Q: What does SevenNet-l3i5 (machine-learned potential) give for a titanium dopant on a zirconium site (site 2 of 3) in intermetallic Zr3Al2 (space group P42/mnm) (1/24 substitution)?
A: The substitution energy is -0.01 eV.

Task: estimate the HSE result for a phosphorus dopant on a nitrogen site in Ca4Sn2N (calcium tin nitride) (space group I41/amd) (1/4 substitution).
Answer: substitution energy 0.35 eV

Task: estimate the r²SCAN+D3(BJ) result for a cadmium dopant on a gallium site (site 2 of 4) in ordered GaTe0.75S0.25 (space group P-3m1) (1/24 substitution).
Answer: substitution energy 1.01 eV

Task: estimate the r²SCAN result for an arsenic dopant on an iron site in FeSi (iron monosilicide) (space group Pm-3m) (1/16 substitution).
Answer: substitution energy 5.92 eV

Q: What does vdW-DF-cx give for O substituting for N in Sr4CaB3N6 (space group Im-3m) (1 in 12) (remark: doubtful: it includes the strain energy of another functional's geometry)?
A: The substitution energy is -2.21 eV.

Q: What does vdW-DF3-opt1 give for S substituting for I in Cu2HgI4 (space group P-42m) (1 in 16) (remark: doubtful: it includes the strain energy of another functional's geometry)?
A: The substitution energy is 0.66 eV.

Task: estimate the GGA-PBEsol result for an iridium dopant on a molybdenum site (site 1 of 2) in beta′-molybdic oxide (space group P21/c) (1/8 substitution).
Answer: substitution energy 6.38 eV

Q: What does r²SCAN give for a germanium dopant on an antimony site (site 2 of 2) in Rb3KAg2Sb2 (rubidium potassium silver antimonide) (space group Pm) (1/8 substitution)?
A: The substitution energy is 1.87 eV.

Q: What does optB88-vdW give for Hg substituting for Al in Ba2Al (space group I4/mmm) (1 in 9) (remark: doubtful: it includes the strain energy of another functional's geometry)?
A: The substitution energy is -0.90 eV.

Q: What does HSE give for an aluminum dopant on a germanium site (site 2 of 3) in Y2AgNi3Ge4 (yttrium silver nickel germanide) (space group C222) (1/12 substitution) (remark: doubtful: it includes the strain energy of another functional's geometry)?
A: The substitution energy is -0.27 eV.

Q: What does HSE give for a nitrogen dopant on an oxygen site (site 6 of 6) in Sr4Hf3ZrO12 (strontium hafnium zirconium oxide) (space group P-1) (1/24 substitution)?
A: The substitution energy is 5.66 eV.

Q: What does r²SCAN+SOC give for C substituting for N in Ca2PtAuN (space group P4/mmm) (1 in 8) (remark: doubtful: it includes the strain energy of another functional's geometry)?
A: The substitution energy is 0.73 eV.

Q: What does rev-vdW-DF2 give for an antimony dopant on a tellurium site in H2HfTe (space group R3m) (1/16 substitution) (remark: doubtful: it includes the strain energy of another functional's geometry)?
A: The substitution energy is 1.41 eV.

Task: estimate the SevenNet-0 (machine-learned potential) result for a germanium dopant on a silicon site in Al2O5Si (space group Pnnm) (1/4 substitution).
Answer: substitution energy 3.43 eV

Q: What does r²SCAN+SOC give for Au substituting for Pt in Pt3Al (space group Pm-3m) (1 in 24)?
A: The substitution energy is 0.58 eV.

Task: estimate the HSE result for Ni substituting for V in zircon-type LuVO4 (space group I41/amd) (1 in 6) (remark: doubtful: it includes the strain energy of another functional's geometry).
Answer: substitution energy 10.55 eV

Task: estimate the GGA-PBEsol result for a germanium dopant on an aluminum site (site 2 of 3) in ScIn2Al3N6 (scandium indium aluminum nitride) (space group Cm) (1/9 substitution).
Answer: substitution energy 3.25 eV

Q: What does BEEF-vdW give for a gallium dopant on a boron site in Nb2RuB2 (niobium ruthenium boride) (space group P4/mnc) (1/16 substitution) (remark: doubtful: it includes the strain energy of another functional's geometry)?
A: The substitution energy is 2.11 eV.

Q: What does HSE give for a sulfur dopant on a bismuth site in InBi (indium monobismuthide) (space group P4/nmm) (1/16 substitution)?
A: The substitution energy is -0.57 eV.

Task: estimate the PET-OMat-S (machine-learned potential) result for an aluminum dopant on a cobalt site in Mg2RuCoSb2 (magnesium ruthenium cobalt antimonide) (space group C2/c) (1/4 substitution).
Answer: substitution energy 0.50 eV

Q: What does r²SCAN+rVV10 give for an aluminum dopant on a zinc site (site 1 of 4) in intermetallic Ir2AgZn9 (space group P4/mmm) (1/36 substitution) (remark: doubtful: it includes the strain energy of another functional's geometry)?
A: The substitution energy is 0.12 eV.

Q: What does r²SCAN give for a zinc dopant on a copper site in intermetallic NiCuAl2 (space group Fm-3m) (1/8 substitution)?
A: The substitution energy is 0.89 eV.

Q: What does r²SCAN give for a gold dopant on a cadmium site (site 1 of 2) in CdHgSSe (space group Pm) (1/8 substitution)?
A: The substitution energy is 2.47 eV.

Task: estimate the r²SCAN-L result for a tantalum dopant on a zirconium site (13-fold site) in intermetallic Zr6RuBi2 (space group P31m) (1/18 substitution) (remark: doubtful: it includes the strain energy of another functional's geometry).
Answer: substitution energy 1.45 eV

Task: estimate the PET-OMat-S (machine-learned potential) result for a cobalt dopant on an iron site in FeGe2 (iron digermanide) (space group I4/mcm) (1/8 substitution).
Answer: substitution energy -0.04 eV

Task: estimate the r²SCAN result for an iridium dopant on a platinum site (site 1 of 3) in PtS (platinum monosulfide) (space group P42/m) (1/16 substitution).
Answer: substitution energy 1.44 eV

Q: What does optPBE-vdW give for Ru substituting for Ca in CaWO4 (space group I41/a) (1 in 8) (remark: doubtful: it includes the strain energy of another functional's geometry)?
A: The substitution energy is 9.00 eV.

Q: What does TM give for a carbon dopant on a selenium site in tetradymite-type Bi2SeTe2 (space group R-3m) (1/7 substitution) (remark: doubtful: it includes the strain energy of another functional's geometry)?
A: The substitution energy is 5.65 eV.

Task: estimate the r²SCAN result for an aluminum dopant on a germanium site (4-fold site) in Ca2Ir4CuGe3 (calcium iridium copper germanide) (space group C222) (1/9 substitution).
Answer: substitution energy -0.36 eV

Q: What does r²SCAN+SOC give for a lanthanum dopant on an yttrium site in CPRu2Y (space group C2/c) (1/6 substitution) (remark: doubtful: it includes the strain energy of another functional's geometry)?
A: The substitution energy is 0.45 eV.

Q: What does SCAN+rVV10 give for a silicon dopant on an aluminum site (site 2 of 2) in InGaAl2P4 (indium gallium aluminum phosphide) (space group I-4) (1/10 substitution) (remark: doubtful: it includes the strain energy of another functional's geometry)?
A: The substitution energy is 2.24 eV.

Task: estimate the r²SCAN result for P substituting for C in Hf4TiC2N3 (space group Immm) (1 in 6).
Answer: substitution energy 1.91 eV